Calculations on Zn4Ga5Al2 (Immm, no. 71) with r2SCAN meta-GGA yield a width of the photon-energy range with hyperbolic dispersion of 0.00 eV and a mean imaginary dielectric constant ε₂ due to interband transitions at wavelengths of 800 to 2500 nm of 108.
With r2SCAN meta-GGA, we obtain for La2Au3Zn (Fmmm, no. 69) a width of the photon-energy range with hyperbolic dispersion of 0.00 eV and a mean imaginary dielectric constant ε₂ due to interband transitions at wavelengths of 800 to 2500 nm of 43.
With r2SCAN meta-GGA, we obtain for Y2Zn7In (P-4m2) a width of the photon-energy range with hyperbolic dispersion of 0.00 eV and a mean imaginary dielectric constant ε₂ due to interband transitions at wavelengths of 800 to 2500 nm of 28.
Calculations on NaHg5 (Cmmm) with r2SCAN meta-GGA yield a width of the photon-energy range with hyperbolic dispersion of 0.00 eV and a mean imaginary dielectric constant ε₂ due to interband transitions at wavelengths of 800 to 2500 nm of 18.
Calculations on Ca2HgSb (Amm2, no. 38) with r2SCAN+rVV10 yield a width of the photon-energy range with hyperbolic dispersion of 1.03 eV and a mean imaginary dielectric constant ε₂ due to interband transitions at wavelengths of 800 to 2500 nm of 3.8.
With r2SCAN meta-GGA, we obtain for Ca3NiGa3 (C2/m, no. 12) a width of the photon-energy range with hyperbolic dispersion of 0.00 eV and a mean imaginary dielectric constant ε₂ due to interband transitions at wavelengths of 800 to 2500 nm of 28.
With r2SCAN meta-GGA, we obtain for Pd2PtSn4 (R-3m) a width of the photon-energy range with hyperbolic dispersion of 0.00 eV and a mean imaginary dielectric constant ε₂ due to interband transitions at wavelengths of 800 to 2500 nm of 29.
Calculations on Sn3Se (Pmm2) with r2SCAN+rVV10 yield a width of the photon-energy range with hyperbolic dispersion of 0.00 eV and a mean imaginary dielectric constant ε₂ due to interband transitions at wavelengths of 800 to 2500 nm of 34.
Calculations on LaPtIn4 (Cmcm, no. 63) with r2SCAN meta-GGA yield a width of the photon-energy range with hyperbolic dispersion of 0.00 eV and a mean imaginary dielectric constant ε₂ due to interband transitions at wavelengths of 800 to 2500 nm of 43.
With r2SCAN meta-GGA, we obtain for LaNi2Ge3 (I4/mmm) a width of the photon-energy range with hyperbolic dispersion of 0.00 eV and a mean imaginary dielectric constant ε₂ due to interband transitions at wavelengths of 800 to 2500 nm of 35.
Calculations on LaMg5Zn2 (Immm, no. 71) with r2SCAN meta-GGA yield a width of the photon-energy range with hyperbolic dispersion of 0.00 eV and a mean imaginary dielectric constant ε₂ due to interband transitions at wavelengths of 800 to 2500 nm of 38.
Calculations on Ta5Nb (Cmmm, no. 65) with r2SCAN meta-GGA yield a width of the photon-energy range with hyperbolic dispersion of 0.00 eV and a mean imaginary dielectric constant ε₂ due to interband transitions at wavelengths of 800 to 2500 nm of 7.7.
Calculations on YPd4CuIn2 (R-3m) with r2SCAN meta-GGA yield a width of the photon-energy range with hyperbolic dispersion of 0.00 eV and a mean imaginary dielectric constant ε₂ due to interband transitions at wavelengths of 800 to 2500 nm of 26.
Calculations on LaPt4B (P6/mmm, no. 191) with r2SCAN meta-GGA yield a width of the photon-energy range with hyperbolic dispersion of 0.00 eV and a mean imaginary dielectric constant ε₂ due to interband transitions at wavelengths of 800 to 2500 nm of 38.
Calculations on TaNbS (P4/nmm, no. 129) with r2SCAN meta-GGA yield a width of the photon-energy range with hyperbolic dispersion of 0.00 eV and a mean imaginary dielectric constant ε₂ due to interband transitions at wavelengths of 800 to 2500 nm of 46.
With r2SCAN meta-GGA, we obtain for NiZnBi (P21/m) a width of the photon-energy range with hyperbolic dispersion of 0.00 eV and a mean imaginary dielectric constant ε₂ due to interband transitions at wavelengths of 800 to 2500 nm of 47.
With r2SCAN meta-GGA, we obtain for La2Pd5Pt (Pbam, no. 55) a width of the photon-energy range with hyperbolic dispersion of 0.00 eV and a mean imaginary dielectric constant ε₂ due to interband transitions at wavelengths of 800 to 2500 nm of 0.99.
With r2SCAN meta-GGA, we obtain for Mg3In3Sn (P6_3/m, no. 176) a width of the photon-energy range with hyperbolic dispersion of 0.00 eV and a mean imaginary dielectric constant ε₂ due to interband transitions at wavelengths of 800 to 2500 nm of 108.
Calculations on VFe4Ni3 (Immm) with r2SCAN meta-GGA yield a width of the photon-energy range with hyperbolic dispersion of 0.00 eV and a mean imaginary dielectric constant ε₂ due to interband transitions at wavelengths of 800 to 2500 nm of 44.
Calculations on Rh6Ga5 (Immm, no. 71) with r2SCAN meta-GGA yield a width of the photon-energy range with hyperbolic dispersion of 0.00 eV and a mean imaginary dielectric constant ε₂ due to interband transitions at wavelengths of 800 to 2500 nm of 18.
With r2SCAN meta-GGA, we obtain for BaNiPdSb2 (I-4m2, no. 119) a width of the photon-energy range with hyperbolic dispersion of 0.00 eV and a mean imaginary dielectric constant ε₂ due to interband transitions at wavelengths of 800 to 2500 nm of 16.
Calculations on TaRu3 (P6_3/mmc, no. 194) with r2SCAN meta-GGA yield a width of the photon-energy range with hyperbolic dispersion of 0.00 eV and a mean imaginary dielectric constant ε₂ due to interband transitions at wavelengths of 800 to 2500 nm of 57.
Calculations on Sc4RuPt2 (R-3m, no. 166) with r2SCAN meta-GGA yield a width of the photon-energy range with hyperbolic dispersion of 0.00 eV and a mean imaginary dielectric constant ε₂ due to interband transitions at wavelengths of 800 to 2500 nm of 23.
With r2SCAN meta-GGA, we obtain for La2RuAuN (P4/mmm) a width of the photon-energy range with hyperbolic dispersion of 0.00 eV and a mean imaginary dielectric constant ε₂ due to interband transitions at wavelengths of 800 to 2500 nm of 26.